| Compound | Space group | Method | Result |
|---|---|---|---|
| La2ScGaO6 | #14 | DFT (r2SCAN) | closest Ga–O contact distance 1.99 angstrom; closest Sc–O contact distance 2.08 angstrom; closest La–O contact distance 2.40 angstrom |
| C10H8MnO6 | #15 | r²SCAN+rVV10 and HSE06 | strongest IR peak position 1562 cm^-1; integrated intensity of the strongest infrared absorption band 1744 km/mol; total IR intensity 7773 km/mol; highest polar LO phonon frequency 3208 cm^-1 |
| FeTi3(PO4)6 | #146 | hybrid DFT (HSE06) | magnitude of the largest Fe magnetic moment within atomic spheres 4.08 Bohr magnetons; magnitude of the largest O magnetic moment within atomic spheres 0.29 Bohr magnetons |
| Mn3F8·12H2O | #2 | r²SCAN+U+rVV10 | E_VBM − E_VBM(opposite spin) 2.09 eV; absolute difference between majority- and minority-spin CBM energies 1.97 eV |
| Ba3SrPa2O9 | #5 | r²SCAN shifted to the HSE06 gap | long-wavelength refractive index 1.92; electronic contribution to the dielectric constant 3.69; 589 nm refractive index 1.95; zero-frequency electronic birefringence Δn(0) 0.020; birefringence Δn at 589 nm 0.021; reciprocal dispersive power 42 |
| RbAuH4 | #15 | DFT (r2SCAN) | elastic stiffness constant C11 22.0 GPa; elastic stiffness constant C12 7.7 GPa; elastic stiffness constant C13 10.4 GPa; elastic stiffness constant C22 18.8 GPa; elastic stiffness constant C23 8.6 GPa; elastic stiffness constant C33 11.9 GPa |
| La2Cu7Zn3 | P2/m | DFT (r2SCAN) | reflectance at 450 nm 45 %; reflectance at 550 nm 56 %; reflectance at 633 nm 74 %; reflectance at 650 nm 76 % |
| C13H6F5N | P-1 | r²SCAN+rVV10 | mean Bader effective charge QB of C 0.32 e; mean Bader effective charge QB of H 0.08 e; mean Bader effective charge QB of N -1.28 e; mean Bader effective charge QB of F -0.67 e |